First-principles data

monoclinic C$_{4}$Nb$_{2}$Ti$_{3}$ [C2/m, No. 12] by r²SCAN+DMFT at 600 K with a fixed double counting, paramagnetic -> DMFT bandgap E$_{g}$ in the PM phase 0.0 eV, m*/m$_{band}$ (DMFT) 1.08, linear specific-heat coefficient γ (DMFT, per f.u.) 6.7 mJ/(mol K²), maximum DMFT instantaneous local moment √⟨m_z²⟩ 1.66 μ_B, largest long-lived local moment along one axis in paramagnetic DMFT 0.06 μ_B
tetragonal FeLa$_{2}$NiSi$_{2}$ [P4/nmm, No. 129], u: 7.2, j: 0.88, double counting: fixed, kelvin: 600 by PBEsol+DMFT at 600 K with U = 7.2 eV, J = 0.88 eV and a fixed double counting, paramagnetic -> DMFT bandgap E$_{g}$ in the PM phase 0.0 eV, m*/m$_{band}$ (DMFT) 1.40, linear specific-heat coefficient γ (DMFT, per f.u.) 15.7 mJ/(mol K²), largest long-lived local moment along one axis in paramagnetic DMFT 0.80 μ_B, maximum DMFT instantaneous local moment √⟨m_z²⟩ 1.97 μ_B